According to hybrid DFT (HSE06), Rb3Sr2NpSe6 (C2/m) has a calculated min. direct gap of 1.34 eV.
At the hybrid DFT (HSE06) level, SmTiO3Cl (C2/m) (remark: 4f levels left out) shows a calculated min. direct gap of 5.00 eV.
According to hybrid DFT (HSE06), Rb2La2PaSe6 (C2/m) has a calculated min. direct gap of 2.20 eV.
At the DFT (r2SCAN) level, TlAgPdF6 (P4_2nm) shows a calculated min. direct gap of 1.14 eV and a calculated fundamental gap including spin–orbit effects of 1.07 eV.